CdHgSSe (space group P3m1) was studied in PBE, where its cell volume V equals 113.2 Å³ and its number of formula units Z equals 1.